Calculated properties

orthorhombic FeBiO3 by DFT (r2SCAN) (remark: not the ground state; doubtful) -> unit cell volume (20 atoms) 241.8 Å³
LaAgCdAs2 (P3m1) by DFT (r2SCAN) -> unit cell volume (5 atoms) 121.6 Å³
BiPt2Te3 (P-3m1) by r²SCAN+rVV10 -> unit cell volume (Z = 2) 304.6 Å³
Ti3SiO8 (Immm, orthorhombic) by rigid-ion Morse (force field) -> unit cell volume 238.5 Å³, number of atoms in the cell 24
Ga6P5Sb (Cm, monoclinic) by hybrid DFT (HSE06) -> unit cell volume (24 atoms) 523.3 Å³
ReTi2 (P-3m1, trigonal) by DFT (r2SCAN) -> unit cell volume (3 atoms) 46.81 Å³
GaLaSe2 (Pm, monoclinic) by DFT (r2SCAN) -> unit cell volume (Z = 1) 99.86 Å³
La3SeO3 (R-3, rhombohedral) by DFT (r2SCAN) -> unit cell volume (hexagonal axes, 42 atoms) 919.1 Å³
BaSb2Al2O7 (R32, rhombohedral) by SevenNet-0 (machine-learned potential) -> unit cell volume (hexagonal axes, Z = 3) 641.0 Å³
Y2CeN3 (P-3m1, trigonal) by DFT (r2SCAN) -> unit cell volume (6 atoms) 91.32 Å³, volume per atom 15.22 Å³
Zn3Hg2CdSe6 (Pmm2, orthorhombic) by hybrid DFT (HSE06) -> unit cell volume 313.1 Å³, number of formula units Z 1, volume per atom 26.09 Å³
Ta3Sr4NaO12 (Im-3m, cubic) by DFT (PBEsol) -> unit cell volume (Z = 2) 531.4 Å³
NaHV2O6 (R3, rhombohedral) by PET-MAD-S 1.6+D3(BJ) (machine-learned potential) -> unit cell volume (hexagonal axes, Z = 3) 315.6 Å³, volume per atom 10.52 Å³
In2PAs (I-42d) by PET-MAD-S 1.6 (machine-learned potential) -> unit cell volume 432.4 Å³, number of atoms in the cell 16, volume per atom 27.02 Å³
MgIr2In (Fm-3m) by r²SCAN+rVV10 -> unit cell volume 249.1 Å³, number of formula units Z 4, volume per atom 15.57 Å³
orthorhombic CeBaO3 (Pnma, orthorhombic) by DFT (PBE) -> unit cell volume 348.4 Å³, number of atoms in the cell 20